Task: estimate the r2SCAN+rVV10 shifted to the HSE06 gap result for Au3RbS2 (P-3m1).
Answer: calculated onset above band gap 0.38 eV, onset of direct absorption at 10 per μm 2.91 eV, direct absorption at 589 nm 0.00 per μm and efficiency of an ideal solar cell 0.5 μm thick by direct absorption 6.9 %

Q: What does r2SCAN on a learned potential's paths give for migration of the magnesium vacancy in ordered Mg0.125Zn0.875Se (F-43m) (ion charge: 2, path: the easiest)?
A: The migration barrier by its own sites alone is 2.08 eV.

Task: estimate the r2SCAN+rVV10 result for Bi3ScSe6 (001) (P2_1/m) (Se termination above Se, Bi and Bi, from the bulk band edges).
Answer: surface electron affinity 4.83 eV

Task: estimate the r2SCAN meta-GGA result for CoSn2Y (Immm).
Answer: mean interband ε2 from 800 to 2500 nm 27

Task: estimate the r2SCAN meta-GGA result for Nb6Ni16Si7 G phase (110) (Nb2Ni8Si3 termination above 2 Ni and, on the other side, 2 Ni termination above 2 Nb).
Answer: mean surface energy 2.50 J/m² and mean tensile surface stress averaged over directions 2.5 N/m

Task: estimate the HSE06 hybrid DFT result for Fe7Ga (I4/mmm).
Answer: lowest optical phonon at the zone centre (negative if imaginary) 126.3 cm⁻¹

Task: estimate the r2SCAN meta-GGA result for MnPt9Zn2 (P4/mmm).
Answer: mean Bader charge (Mn) 1.13 e, mean Bader charge (Pt) -0.31 e and mean Bader charge (Zn) 0.81 e

Q: What does DD-RSH-CAM give for the Zr_Y defect in O6ScY3 (R-3)?
A: The zero phonon line (hole capture at charge 0) is 6.60 eV, the relaxation energy (hole capture at charge 0) is 1.23 eV, the mean phonon energy (hole capture at charge 0) is 69 meV, the lower bound on the Huang Rhys factor (hole capture at charge 0) is 17.8, the classical barrier to nonradiative capture (hole capture at charge 0) is 5.85 eV and the emission peak if radiative (hole capture at charge 0) is 5.37 eV.

Task: estimate the HSE06 hybrid DFT result for the V_Ba defect in Ba2O8Sn3 (C2/m).
Answer: transition level above valence band (-1/-2) 1.38 eV and transition level below conduction band (-1/-2) 2.49 eV

Task: estimate the r2SCAN with HSE06 band edges result for C on N's site in rock-salt ScN (Fm-3m) (in the growth that favours it most).
Answer: formation energy with Fermi level at valence band top (charge 0) 1.48 eV and formation energy with Fermi level at valence band top (charge -1) 1.48 eV

Q: What does HSE12s give for AuCaSnZn2 (I4mm) (at the lattice parameters of CaAuZn2Ge)?
A: The lowest optical phonon at the zone centre (negative if imaginary) is 52.50 cm⁻¹.

Task: estimate the SevenNet-l3i5 (machine-learned potential) result for HfSi2GeO8 (Cmm2).
Answer: lowest optical phonon at the zone centre (negative if imaginary) 110.3 cm⁻¹